Calculated properties

With GGA-PBEsol, we obtain for Ti2Ag3 (space group I4/mmm) a volume of the unit cell (10 atoms) of 166.1 Å³. With rVV10, we obtain for C18H4Cl4As4S4 (space group P-1) a volume of the unit cell (Z = 1) of 539.4 Å³. With r²SCAN, we obtain for MnRuAl2 (space group P4/mmm) a volume of the unit cell (Z = 1) of 54.68 Å³ and a volume per atom of 13.67 Å³. Calculations on CsNaMg2Sb2 (space group P4mm) with r2SCAN+rVV10 yield a volume of the unit cell of 203.4 Å³, a number of formula units Z of 1 and a volume per atom of 33.90 Å³. Calculations on epsilon-FeSi (space group P2_13) with B3LYP yield a volume of the unit cell (Z = 4) of 93.76 Å³ and a volume per atom of 11.72 Å³. Calculations on CuMg2AlSe4 (space group Pmn2_1) with r2SCAN+rVV10 yield a volume of the unit cell (Z = 2) of 378.9 Å³. With r2SCAN+rVV10, we obtain for Cs4SrSn3Se9 (space group R3) a volume of the unit cell (hexagonal axes, 51 atoms) of 1780 Å³. Calculations on Ga2PAs (space group Cmm2) with PET-MAD-S 1.6+D3(BJ) (machine-learned potential) yield a volume of the unit cell of 676.2 Å³ and a number of atoms in the cell of 32.